DFT results

formula & symmetry & case & method & remark & result \\
\hline
Ra2LuMoO6 & Immm & - & r2SCAN+U & - & electron effective mass for density of states calculations 1.3 mₑ; Nc at 300 K 3.6e+19 cm^-3; separation between the lowest conduction band and the next one of the same spin 0.44 eV; effective mass of a hole (m*h) 3.8 mₑ; hole DOS effective mass 4.8 mₑ; effective density of states in the valence band at 300 K 2.6e+20 cm^-3 \\
MgMnTe2 & P-4m2 & - & r2SCAN & not the ground state & cell volume per atom 32.9 Å³ per atom \\
Pd6CuBi intermetallic & P4/mmm, tetragonal & neutral antisite copper on the palladium sublattice (next to 2 Bi, 2 Cu and 8 Pd), 32-atom host supercell, chemical potentials taken from the elemental phases & PBEsol & - & formation energy 0.09 eV \\
SrHfP2O8 & P-3 & - & PBEsol & - & lattice parameter along the a axis 5.229 angstrom; unit cell dimension c 7.028 angstrom; density ρ 4.550 g/cm3; mean nearest-neighbour distance 1.675 angstrom \\